[r2SCAN meta-GGA] CaScIrO6 [P-31c]: rms displacement at 298 K (O, c) = 0.102 Å, rms displacement at 298 K (O, perpendicular to c) = 0.091 Å
[r²SCAN+rVV10] ZrS2 [P63mc]: rms displacement at 298 K (Zr, c) = 0.126 Å, rms displacement at 298 K (Zr, perpendicular to c) = 0.076 Å, rms displacement at 298 K (S, c) = 0.089 Å, rms displacement at 298 K (S, perpendicular to c) = 0.084 Å
[r2SCAN meta-GGA] K3GdSi2O7 [P63/mcm]: rms displacement at 298 K (K, c) = 0.140 Å, rms displacement at 298 K (K, perpendicular to c) = 0.125 Å, rms displacement at 298 K (Gd, c) = 0.071 Å, rms displacement at 298 K (Gd, perpendicular to c) = 0.068 Å, rms displacement at 298 K (Si, c) = 0.070 Å, rms displacement at 298 K (Si, perpendicular to c) = 0.074 Å
[r²SCAN+rVV10] CsTmCoS3 [Cmcm]: rms displacement at 298 K (Cs, a) = 0.121 Å, rms displacement at 298 K (Cs, b) = 0.120 Å, rms displacement at 298 K (Cs, c) = 0.172 Å, rms displacement at 298 K (Tm, a) = 0.080 Å, rms displacement at 298 K (Tm, b) = 0.111 Å, rms displacement at 298 K (Tm, c) = 0.083 Å
[r2SCAN meta-GGA] MgSeO4 [Pnma]: rms displacement at 298 K (O, a) = 0.096 Å, rms displacement at 298 K (O, b) = 0.093 Å, rms displacement at 298 K (O, c) = 0.098 Å
[r²SCAN+rVV10] CsAg2I3 [Pnma]: rms displacement at 298 K (Cs, a) = 0.262 Å, rms displacement at 298 K (Cs, b) = 0.175 Å, rms displacement at 298 K (Cs, c) = 0.228 Å, rms displacement at 298 K (Ag, a) = 0.232 Å, rms displacement at 298 K (Ag, b) = 0.175 Å, rms displacement at 298 K (Ag, c) = 0.217 Å
[r²SCAN+U] MnAlO3 [P-1]: rms displacement at 298 K (O, a) = 0.063 Å, rms displacement at 298 K (O, b) = 0.062 Å, rms displacement at 298 K (O, c) = 0.064 Å
[r²SCAN+rVV10] Ba2S3 [I41md]: rms displacement at 298 K (Ba, c) = 0.106 Å, rms displacement at 298 K (Ba, perpendicular to c) = 0.129 Å, rms displacement at 298 K (S, c) = 0.127 Å, rms displacement at 298 K (S, perpendicular to c) = 0.136 Å
[r2SCAN meta-GGA] Ba(AsF6)F [P-1]: rms displacement at 298 K (Ba, a) = 0.102 Å, rms displacement at 298 K (Ba, b) = 0.127 Å, rms displacement at 298 K (Ba, c) = 0.118 Å, rms displacement at 298 K (As, a) = 0.110 Å, rms displacement at 298 K (As, b) = 0.107 Å, rms displacement at 298 K (As, c) = 0.108 Å
[r2SCAN meta-GGA] PbFCl-type YOCl: rms displacement at 298 K (Y, c) = 0.089 Å, rms displacement at 298 K (Y, perpendicular to c) = 0.072 Å, rms displacement at 298 K (O, c) = 0.101 Å, rms displacement at 298 K (O, perpendicular to c) = 0.071 Å, rms displacement at 298 K (Cl, c) = 0.104 Å, rms displacement at 298 K (Cl, perpendicular to c) = 0.119 Å
[r2SCAN meta-GGA] YCuAl [P-62m]: rms displacement at 298 K (Y, c) = 0.088 Å, rms displacement at 298 K (Y, perpendicular to c) = 0.080 Å, rms displacement at 298 K (Cu, c) = 0.089 Å, rms displacement at 298 K (Cu, perpendicular to c) = 0.094 Å, rms displacement at 298 K (Al, c) = 0.086 Å, rms displacement at 298 K (Al, perpendicular to c) = 0.086 Å
[r2SCAN meta-GGA] Ca2SeS [R-3m]: rms displacement at 298 K (Ca, c) = 0.092 Å, rms displacement at 298 K (Ca, perpendicular to c) = 0.092 Å, rms displacement at 298 K (Se, c) = 0.087 Å, rms displacement at 298 K (Se, perpendicular to c) = 0.087 Å, rms displacement at 298 K (S, c) = 0.089 Å, rms displacement at 298 K (S, perpendicular to c) = 0.089 Å
[r²SCAN+rVV10] SrHgGeSe4 [Ama2]: rms displacement at 298 K (Sr, a) = 0.118 Å, rms displacement at 298 K (Sr, b) = 0.125 Å, rms displacement at 298 K (Sr, c) = 0.141 Å, rms displacement at 298 K (Hg, a) = 0.295 Å, rms displacement at 298 K (Hg, b) = 0.185 Å, rms displacement at 298 K (Hg, c) = 0.112 Å
[r2SCAN meta-GGA] Zn2SnGeN4 [Pmn21]: rms displacement at 298 K (Zn, a) = 0.074 Å, rms displacement at 298 K (Zn, b) = 0.070 Å, rms displacement at 298 K (Zn, c) = 0.073 Å, rms displacement at 298 K (Sn, a) = 0.059 Å, rms displacement at 298 K (Sn, b) = 0.062 Å, rms displacement at 298 K (Sn, c) = 0.062 Å
[r²SCAN+U] BaCaFe4O7 [Cc]: rms displacement at 298 K (Ba, a) = 0.118 Å, rms displacement at 298 K (Ba, b) = 0.114 Å, rms displacement at 298 K (Ba, c) = 0.151 Å, rms displacement at 298 K (Ca, a) = 0.089 Å, rms displacement at 298 K (Ca, b) = 0.087 Å, rms displacement at 298 K (Ca, c) = 0.094 Å
[r2SCAN meta-GGA] NaCa2IO6 [P21/c]: rms displacement at 298 K (I, a) = 0.062 Å, rms displacement at 298 K (I, b) = 0.059 Å, rms displacement at 298 K (I, c) = 0.062 Å, rms displacement at 298 K (O, a) = 0.093 Å, rms displacement at 298 K (O, b) = 0.090 Å, rms displacement at 298 K (O, c) = 0.097 Å
[r2SCAN meta-GGA] K3Ho(PO4)2 [P21/m]: rms displacement at 298 K (K, a) = 0.109 Å, rms displacement at 298 K (K, b) = 0.122 Å, rms displacement at 298 K (K, c) = 0.106 Å, rms displacement at 298 K (Ho, a) = 0.078 Å, rms displacement at 298 K (Ho, b) = 0.075 Å, rms displacement at 298 K (Ho, c) = 0.074 Å
[r2SCAN meta-GGA] K3Si(NO3)F6 [P63/mmc]: rms displacement at 298 K (O, c) = 0.165 Å, rms displacement at 298 K (O, perpendicular to c) = 0.136 Å, rms displacement at 298 K (F, c) = 0.172 Å, rms displacement at 298 K (F, perpendicular to c) = 0.159 Å
[r2SCAN meta-GGA] Cu2AlBS4 [I-4]: rms displacement at 298 K (S, c) = 0.079 Å, rms displacement at 298 K (S, perpendicular to c) = 0.077 Å
[r²SCAN+U] Tutton salt Rb2Mn(SO4)2·6H2O: rms displacement at 298 K (H, a) = 0.193 Å, rms displacement at 298 K (H, b) = 0.198 Å, rms displacement at 298 K (H, c) = 0.193 Å, rms displacement at 298 K (S, a) = 0.140 Å, rms displacement at 298 K (S, b) = 0.136 Å, rms displacement at 298 K (S, c) = 0.130 Å
[r2SCAN meta-GGA] K2Al2Sb2O7 [P-3m1]: rms displacement at 298 K (O, c) = 0.129 Å, rms displacement at 298 K (O, perpendicular to c) = 0.131 Å
[r²SCAN+rVV10] Ba2H2Se [P-3m1]: rms displacement at 298 K (Ba, c) = 0.103 Å, rms displacement at 298 K (Ba, perpendicular to c) = 0.107 Å, rms displacement at 298 K (H, c) = 0.172 Å, rms displacement at 298 K (H, perpendicular to c) = 0.186 Å, rms displacement at 298 K (Se, c) = 0.109 Å, rms displacement at 298 K (Se, perpendicular to c) = 0.109 Å
[r2SCAN meta-GGA] CuAlZrS4 [Imma]: rms displacement at 298 K (Zr, a) = 0.106 Å, rms displacement at 298 K (Zr, b) = 0.097 Å, rms displacement at 298 K (Zr, c) = 0.111 Å, rms displacement at 298 K (S, a) = 0.083 Å, rms displacement at 298 K (S, b) = 0.089 Å, rms displacement at 298 K (S, c) = 0.091 Å
[r2SCAN meta-GGA] La2SiO5 [C2/c]: rms displacement at 298 K (La, a) = 0.086 Å, rms displacement at 298 K (La, b) = 0.085 Å, rms displacement at 298 K (La, c) = 0.076 Å, rms displacement at 298 K (Si, a) = 0.074 Å, rms displacement at 298 K (Si, b) = 0.074 Å, rms displacement at 298 K (Si, c) = 0.078 Å